DFT results

Formula	Space group	Functional	Result
CuZnGe$_{2}$O$_{6}$	C2/c, monoclinic	r2SCAN+U	energy above hull 39 meV/atom; density 5.53 g/cm³
Ca$_{2}$VN$_{3}$	Cmce, orthorhombic	DFT-r2SCAN	energy above hull 9 meV/atom; cohesive energy 5.27 eV/atom; density 3.41 g/cm³
Na4CaP2	R-3m	DFT-r2SCAN	energy above hull 68 meV/atom; cohesive energy 2.51 eV/atom; density 2.05 g/cm³
C18H14AuCl2PSe	P-1	r2SCAN+rVV10	energy above hull 175 meV/atom; cohesive energy 5.00 eV/atom; density 2.32 g/cm³; formation energy with spin-orbit coupling -0.028 eV/atom
SeIBr	Cm, monoclinic	r2SCAN+rVV10	energy above hull 25 meV/atom; cohesive energy 1.92 eV/atom; density 4.34 g/cm³; formation energy with spin-orbit coupling -0.046 eV/atom
LiSrEuPoO6	Pc	DFT-r2SCAN	energy above hull 48 meV/atom; cohesive energy 4.59 eV/atom; density 6.92 g/cm³; formation energy with spin-orbit coupling -2.050 eV/atom
I2BrCl	Cmc21	r2SCAN+rVV10	energy above hull 38 meV/atom; cohesive energy 1.55 eV/atom; density 3.99 g/cm³; formation energy with spin-orbit coupling -0.127 eV/atom
C$_{2}$H$_{2}$ClN$_{3}$	Pca2$_{1}$, orthorhombic	r2SCAN+rVV10	energy above hull 265 meV/atom; cohesive energy 4.51 eV/atom; density 1.84 g/cm³
Sr$_{3}$Ca$_{5}$Mn$_{7}$TiO$_{24}$	Cm, monoclinic	r2SCAN+U	energy above hull 38 meV/atom; density 4.96 g/cm³
La2CeSi2	P4/mbm	DFT-r2SCAN	energy above hull 27 meV/atom; cohesive energy 4.92 eV/atom; density 5.71 g/cm³
GeB$_{4}$O$_{7}$	Pmn2$_{1}$, orthorhombic	DFT-r2SCAN	energy above hull 33 meV/atom; cohesive energy 6.36 eV/atom; density 3.81 g/cm³
LiTl$_{3}$Pa$_{2}$Te$_{6}$	C2/m, monoclinic	r2SCAN+rVV10	energy above hull 5 meV/atom; cohesive energy 3.94 eV/atom; density 7.41 g/cm³; formation energy with spin-orbit coupling -0.787 eV/atom
MgIn6Cl8	R-3	r2SCAN+rVV10	energy above hull 28 meV/atom; cohesive energy 3.11 eV/atom; density 3.87 g/cm³
C$_{9}$H$_{3}$Cl$_{3}$O$_{3}$	P2$_{1}$2$_{1}$2$_{1}$, orthorhombic	r2SCAN+rVV10	energy above hull 213 meV/atom; cohesive energy 5.28 eV/atom; density 1.81 g/cm³
Ra$_{2}$Pu$_{2}$O$_{7}$	Imma, orthorhombic	r2SCAN+U	energy above hull 5 meV/atom; density 9.00 g/cm³
Sr4TaVO8	Cmmm	r2SCAN+U	energy above hull 0.0 meV/atom; density 5.98 g/cm³; formation energy with spin-orbit coupling -3.202 eV/atom